At the SCAN level, tetragonal CeC2 shows a heat of formation of -0.28 eV per atom. When CeC2 (I4/mmm) is measured, the formation enthalpy is -97.069 kJ/mol (298 K).
According to r²SCAN, CaZnO2 (space group Pna21, No. 33) (for T = 300 K) has an a-axis lattice thermal conductivity of a single 100 nm grain of 4.1 W m-1 K-1, a b-axis κ_ph within one 100 nm crystallite of 4.3 W m-1 K-1 and a c-axis lattice thermal conductivity of a single 100 nm grain of 6.5 W m-1 K-1.